Computed values

* Ba2VS4 in I4/mmm: r2SCAN magnetic moment 1.00 μB/formula unit